[HSE] orthorhombic Mg₂HgCdS₄ in #31: theoretical lowest direct bandgap = 2.69 eV
[r2SCAN+U (on a learned potential's structures, which DFT didn't relax again where its forces were small, with any size correction from that potential's own relaxations)] NiSO4 in Cmcm: copper interstitial migration energy along the most favorable pathway = 1.488 eV
[r²SCAN] cubic Y₁₂Ni₆Tl in #204, (211) surface: vacuum work function = 3.08 eV
[GGA-PBEsol] LaInSi in Pmmm: average volume per atom = 24.5 A^3/atom
[r²SCAN] In3Ga8Sn3 in Immm: density of states at the Fermi energy = 0.41 per eV per atom
[r2SCAN+rVV10] Li2IrCl6 in R-3: average volume per atom = 20.5 A^3/atom
[HSE] monoclinic CaV₂O₆ in #12, V 2p3/2: electron binding energy with the valence band edge Ev taken as zero = 514.11 eV
[r²SCAN] monoclinic Cs₂UO₂(NO₃)₄ in #14: r2SCAN electronic dielectric constant = 2.70
[HSE] LiNbO3-type MgTiO₃, point defect Gd_Mg (remark: further charges may be stable; 4f levels left out): (+/0) CTL above the VBM = 4.44 eV, (+/0) CTL below the CBM = 0.68 eV
[r2SCAN+rVV10] triclinic C₂₈H₄₀N₂ in #2: formation energy = -0.10 eV atom⁻¹
[r2SCAN+rVV10] tetragonal AgMgZn₂Se₄ in #121, calculated at 300 K: heat-carrier mean free path (median) = 22 nm, median vg of heat-carrying phonons = 1.7 km s⁻¹, τ_median of heat-conducting phonons = 13 ps
[r²SCAN] C14 LuTc₂: C11 = 229 GPa, C12 = 191 GPa, C13 = 149 GPa, C33 = 272 GPa, C44 = 21.7 GPa